HgInPSe in No. 160 (at 300 K) was studied in r2SCAN+rVV10, where its κph equals 1.8 W/(m·K), its phonon thermal conductivity of the isotopically pure crystal equals 1.8 W/(m·K), its phonon thermal conductivity for a grain size of 100 nm equals 1.5 W/(m·K), its lattice thermal diffusivity equals 1.3 mm²/s, its isochoric heat capacity Cv equals 1.44 MJ/(m³ K) and its specific-heat-weighted anharmonic phonon linewidth in percent of frequency equals 4.6.
Within r2SCAN+rVV10, CrAsS3 in No. 62 (at 600 K) is found to have a κL,a of 1.2 W/(m·K), a lattice thermal conductivity along the b axis of 7.3 W/(m·K) and a κL along c of 0.83 W/(m·K).
Within r2SCAN+rVV10, LaAs2 in No. 14 (at 300 K) is found to have a κph of 4.6 W/(m·K), a phonon thermal conductivity of the isotopically pure crystal of 4.6 W/(m·K), a phonon thermal conductivity for a grain size of 100 nm of 3.0 W/(m·K), a lattice thermal diffusivity of 2.9 mm²/s, an isochoric heat capacity Cv of 1.59 MJ/(m³ K) and a specific-heat-weighted anharmonic phonon linewidth in percent of frequency of 1.0.
Cu2ZnSiTe2S2 in No. 5 (at 300 K) was studied in r²SCAN, where its κL,a equals 6.0 W/(m·K), its lattice thermal conductivity along the b axis equals 5.8 W/(m·K) and its κL along c equals 6.0 W/(m·K).